zinc-blende BAs, V_B-mediated In_B diffusion, -3 charge state
functional: r²SCAN
remark: The r2SCAN search in 216 sites also met a path whose top is at only about 3.4 eV
migration barrier (in all three dimensions): 3.92 eV
top of the highest hop in which the guest moves: 1.38 eV

Si, O migration by the interstitial mechanism, diamond-cubic, charge 0
functional: CCSD(T) embedded in RPA+
remark: At the highest saddle the closed shell isn't the lowest electronic state; In earlier runs, with structures that HSE06 relaxed itself, its barrier was 2.77 eV, so r2SCAN's may not suit this or the later methods; The program warned of gap_may_close
migration barrier (in all three dimensions): 2.67 eV

bulk 2H-WS2, interstitial Fe diffusion, +1 charge state, unpaired electrons: 3
functional: HSE
remark: this method missed its lab check
migration barrier (within the (0 0 1) plane): 0.39 eV

diamond-cubic C, interstitial H diffusion, +1 charge state
functional: RPA+ on HSE06's orbitals
migration barrier (in all three dimensions): 0.18 eV

AlAs, interstitial C diffusion, neutral, unpaired electrons: 2
functional: HSE
remark: The search reached its limit of time before it had tried every likely hop, so a lower path is likelier than usual; If the spin changes on the way, to 0 unpaired electrons, the barrier in r2SCAN could be as low as 0.93 eV; If the spin changes on the way, to 0 unpaired electrons, the barrier in HSE06 could be as low as 0.80 eV
migration barrier (in all three dimensions): 1.53 eV

ordered AlSb0.75As0.25 (space group P-43m), V_Al migration, ion charge: 3, path: the easiest
functional: HSE06 on a learned potential's paths
migration barrier: 1.77 eV

orthorhombic NiSi, V_Si-mediated P_Si diffusion
functional: r²SCAN
migration barrier (at least along [0 1 0]): 1.50 eV
top of the highest hop in which the guest moves: 1.24 eV
upper bound on the migration barrier (in all three dimensions): 1.69 eV

Ga2O3, Ni migration by the interstitial mechanism, β-phase, charge +2, unpaired electrons: 2
functional: RPA+ on r2SCAN's orbitals
remark: this method missed its lab check
migration barrier (along [0 1 0]): 0.50 eV